formula  space group  method  remark  result
B5P2As2Sb  Imm2  DFT-r2SCAN  -  conventional cell volume (20 atoms) 273.0 Å³; volume per atom 13.65 Å³
Mg3Ga2O4  P-3m1  DFT-r2SCAN  -  unit-cell volume 705.6 Å³; number of formula units Z 7
LaZrNbN3  P2_1/m  DFT-r2SCAN  -  volume of the unit cell (12 atoms) 160.9 Å³
Si7C  P-43m  MACE-MPA-0 (machine-learned potential)  -  cell volume (8 atoms) 138.6 Å³; volume per atom 17.33 Å³
La2Y4Li5Ag  I4/mmm  DFT-r2SCAN  -  volume of the unit cell (24 atoms) 639.5 Å³
Na4AuBr2Cl  P2/m  PET-OMAD-S (machine-learned potential)  -  unit-cell volume 202.0 Å³; number of atoms in the cell 8
La3YRu4Pb4Si4  Cm  HSEsol  -  cell volume V 681.3 Å³; number of formula units Z 2
Ni2CuSb  Fm-3m  SCAN  -  unit cell volume 205.9 Å³; number of atoms in the cell 16
ScGa2B3N6  Cm  PET-MAD-S 1.6 (machine-learned potential)  -  cell volume V 214.9 Å³; number of formula units Z 2; volume per atom 8.954 Å³
chalcopyrite copper gallium diselenide  -  DFT-r2SCAN  -  cell volume 349.0 Å³; number of formula units Z 4; volume per atom 21.81 Å³
TaNbSe3  Ama2  r2SCAN+rVV10  -  conventional cell volume 429.6 Å³; number of atoms in the cell 20
Tl2Mn3Cl8  C2/m  r2SCAN+U+rVV10  -  volume of the conventional unit cell 712.7 Å³; number of formula units Z 2
VCoSi  Pnma  DFT-PBEsol  -  unit cell volume (Z = 4) 140.0 Å³; volume per atom 11.67 Å³
Ba3Mg2Cu2P4  P-3m1  optPBE-vdW  -  volume of the unit cell (Z = 1) 269.9 Å³
Hf2TiSiO8  I-4m2  TM  -  cell volume (Z = 2) 274.9 Å³; volume per atom 11.46 Å³
Ca3Mn2InO8  Pmm2  PBE+U  -  unit cell volume 174.3 Å³; number of formula units Z 1
Mg2La8Ag4ZnCu  P2/m  DFT-HSE06  -  unit cell volume (Z = 1) 456.1 Å³
BaLaPd2Sb2  P-3m1  WC  -  cell volume V (6 atoms) 162.9 Å³; volume per atom 27.16 Å³
CrMoN2  Pmm2  DFT-PBE  -  cell volume V (Z = 1) 36.73 Å³
NiPd2Pt3Sb6  R-3  MACE-MPA-0 (machine-learned potential)  -  unit cell volume (hexagonal axes, Z = 3) 746.9 Å³
TaV4CN4  P3m1  DFT-PBEsol  -  unit cell volume (Z = 1) 89.77 Å³
BaSrZrTiO6  Pmmm  SevenNet-0 (machine-learned potential)  -  volume of the unit cell 138.9 Å³; number of atoms in the cell 10
CaFe2AsN  Cmcm  DFT-r2SCAN  -  unit cell volume (20 atoms) 287.6 Å³
YZr2Au3  P4/mmm  DFT-r2SCAN  -  unit cell volume 125.7 Å³; number of formula units Z 1
LiO (lithium peroxide)  P-6m2  DFT-HSE06  -  cell volume (4 atoms) 32.84 Å³
Mo2Co3NiSi6  Pm  DFT-PBEsol  -  conventional cell volume (12 atoms) 159.8 Å³
Ca3MgO4  Cmmm  DFT-r2SCAN  -  conventional cell volume 203.4 Å³; number of atoms in the cell 16; volume per atom 12.71 Å³
Y2CuAu  Fm-3m  PET-OMat-S (machine-learned potential)  -  cell volume (Z = 4) 356.0 Å³
TaW2Os  P4_2/mmc  DFT-r2SCAN  -  volume of the unit cell (Z = 2) 127.9 Å³; volume per atom 15.99 Å³
monoclinic vanadium(III) oxide  -  r2SCAN+U  -  conventional cell volume 202.8 Å³; number of atoms in the cell 20; volume per atom 10.14 Å³
Ba2RuBO6  Fm-3m  DFT-PBEsol  not the ground state; doubtful  unit cell volume 443.3 Å³; number of atoms in the cell 40; volume per atom 11.08 Å³
Li2TiO3 (lithium metatitanate)  R-3c  DFT-HSE06  -  unit-cell volume (hexagonal axes, 36 atoms) 297.4 Å³